First-principles data

formula; space group; case; functional; remark; result
Mo-W-Ru-Ni compound MoWRu4Ni4; Amm2; -; optB88-vdW; -; "density of states within about 0.4 eV of the Fermi level 1.300 states/eV per atom; energy of mixing from MoRu2Ni2 and WRu2Ni2 in the I4mm structure -1.077 meV/atom"
In3NAsSb; Cm; Cm order with 67% unlike pairs; BEEF-vdW; -; density of states within about 0.4 eV of the Fermi level 0.194 states/eV per atom
hafnium zirconium nitride (Hf5ZrN5); C2/m; -; HSE12; -; density of states within about 0.4 eV of the Fermi level 0.275 states/eV per atom
Fe-Co-Pt compound Fe2CoPt9; P4/mmm; -; DFT-r2SCAN; not the ground state; "density of states within about 0.4 eV of the Fermi level 0.745 states/eV per atom; spin polarisation near the Fermi level -20.55 %; largest spin moment on one atom 3.565 μB"
Nb2AsP; Cm; uniaxial strain ε = -1.5% along [001]; DFT-r2SCAN; -; "density of states within about 0.4 eV of the Fermi level 0.244 states/eV per atom; energy relative to the unstrained cell 2.826 meV/atom; uniaxial stress, positive in tension -3.571 GPa"
Cu2MnSbS4; Fmm2; spins parallel; DFT-r2SCAN; -; "density of states within about 0.4 eV of the Fermi level 0.274 states/eV per atom; spin polarisation near the Fermi level 57.42 %; largest spin moment on one atom 3.897 μB"
Y-Ni-Ru-Ga compound Y4Ni2Ru2Ga; Cm; -; DFT-PBEsol; -; "density of states within about 0.4 eV of the Fermi level 0.745 states/eV per atom; energy of mixing from Y4Ni4Ga and Y4Ru4Ga in the C2/m structure -23.41 meV/atom"
Bi-Ni-Cu-Sn compound BiNi8CuSn2; P3m1; -; DFT (LDA); -; density of states within about 0.4 eV of the Fermi level 0.807 states/eV per atom
Fe-Co-Ni compound FeCo3Ni12; P4/mmm; Mn at the Co position (Mn_{Co}) (site 1 of 2), doped with 16.7% manganese; optPBE-vdW; -; "density of states within about 0.4 eV of the Fermi level 1.248 states/eV per atom; spin polarisation near the Fermi level -65.55 %; net spin moment of the cell 32.09 μB; largest spin moment on one atom 3.221 μB"
platinum telluride (PtTe); R-3m; Na at the Pt position (Na_{Pt}), 1 out of 14; r2SCAN+rVV10; -; density of states within about 0.4 eV of the Fermi level 0.468 states/eV per atom
Ca2PtPd3Ga4; P-4m2; neutral Ca-on-Pd antisite (5-fold site), 30-atom cell; DFT-r2SCAN; -; density of states within about 0.4 eV of the Fermi level 0.411 states/eV per atom
spinel CuCr2S4; -; Fd-3m symmetry before optimization; SCAN; -; "density of states within about 0.4 eV of the Fermi level 0.329 states/eV per atom; largest spin moment on one atom 2.850 μB"
cerium phosphide (CeP5); P21/m; -; BEEF-vdW; -; "density of states within about 0.4 eV of the Fermi level 0.930 states/eV per atom; spin polarisation near the Fermi level 81.81 %; largest spin moment on one atom 0.922 μB"
tantalum niobium tungsten selenide (TaNb2WSe8); P-6m2; -; GFN1-xTB (tight binding); -; density of states within about 0.4 eV of the Fermi level 0.785 states/eV per atom
calcium cadmium germanide (CaCdGe); P4/nmm; -; r2SCAN+D3(BJ)-ATM; -; density of states within about 0.4 eV of the Fermi level 0.180 states/eV per atom
hafnium zirconium nitride (Hf3ZrN4); C2/c; -; OFR2; -; density of states within about 0.4 eV of the Fermi level 0.303 states/eV per atom